DFT results

r2SCAN run on La₂Mn₂O₃Se₂ (space group I4/mmm) finished: magnetic moment = 0.00 μB per formula unit
r2SCAN run on CrMg₂Nb₂O₈ (space group C2/c) finished: magnetic moment = 4.00 μB per formula unit
PBE0 run on C₂Li₂MgO₆ (space group P3̄) finished: magnetic moment = 0.00 μB per formula unit
r2SCAN run on Ba5O4 (space group I4/m) finished: magnetic moment = 0.00 μB per formula unit
HSE03 run on rutile manganese(II) fluoride (space group P4₂/mnm) (remark: not the ground state) finished: magnetic moment = 5.00 μB per formula unit
HSE06 run on calcium oxide finished: magnetic moment = 0.00 μB per formula unit
r2SCAN+rVV10 run on cubic rubidium antimonide finished: magnetic moment = 0.00 μB per formula unit
r2SCAN+rVV10 run on KP₂Rh₂ (space group I4/mmm) finished: magnetic moment = 0.00 μB per formula unit
r2SCAN+rVV10 run on CuLa₄Te₈ (space group Pm) finished: magnetic moment = 0.00 μB per formula unit
PBEsol run on BIr₃Zr₅ (space group P6₃/mcm) finished: magnetic moment = 0.00 μB per formula unit
r2SCAN run on Cl₆LaPr (space group P6̄) (remark: other calculations of this phase find no net moment) finished: magnetic moment = 2.0 μB per formula unit
r2SCAN run on Cs₃O₈RbRe₂ (space group C2/m) finished: magnetic moment = 0.00 μB per formula unit